{"formula": "CsNbB2O6", "sg": "Cm", "xc": "r2SCAN meta-GGA", "mass density [g/cm^3]": 3.83, "decomposition energy ΔEd (compound minus competing phases) [meV/atom]": -11, "cohesive energy of the solid [eV atom⁻¹]": 6.37}
{"formula": "N2 V1 W1", "sg": "Imm2", "xc": "PET-OMat-S (machine-learned potential)", "softest optical mode frequency at q = 0 (negative if unstable) [cm-1]": 253.4}